## ClH₂O₂Tb (#11)
r²SCAN results
bulk modulus B: 51 GPa

## In₂Nb₅ (#12)
r²SCAN results
bulk modulus B: 151 GPa

## wurtzite zinc monoselenide
r²SCAN results
bulk modulus B: 65 GPa
observed: ZnSe (zincblende, F-43m): bulk modulus = 60 GPa

## ThCr2Si2-type Ir₂Si₂Y
r²SCAN results
bulk modulus B: 188 GPa

## Al₂RuTi (#216)
r²SCAN results
bulk modulus B: 174 GPa

## BaCuScSe₃ (#11)
r2SCAN+rVV10 results
bulk modulus B: 54 GPa

## NbFeSb (F-43m)
LAK results
bulk modulus B: 166 GPa

## P₁₀RaSi₇ (#1)
r²SCAN results
bulk modulus B: 60 GPa

## Fe₃GaGe₂ (#191)
r²SCAN results
bulk modulus B: 127 GPa

## LuNiBC (P4/nmm)
r²SCAN results
bulk modulus B: 178 GPa

## CoCu₂Pd₆ (#71)
MACE-MPA-0 (machine-learned potential) results
bulk modulus B: 152 GPa

## Co₂MnNi₈ (#12)
r²SCAN results
bulk modulus B: 206 GPa

## La₄O₂₂Si₄V₅ (#2)
r2SCAN+U results
bulk modulus B: 163 GPa

## HfLu₄N₆Zr (#12)
SevenNet-l3i5 (machine-learned potential) results
bulk modulus B: 215 GPa

## Ba₃CrO₉Sb₂ (#164)
r2SCAN+U results
bulk modulus B: 151 GPa

## C₁₁H₂₃FeN₂SSi₂ (#2)
r2SCAN+rVV10 results
bulk modulus B: 10 GPa